α-Al₂O₃ [R3̄c, no. 167] by r2SCAN with HSE06 band edges => p-type limit of E_F − E_V 0.86 eV, n-type pinning energy below the conduction band minimum 1.54 eV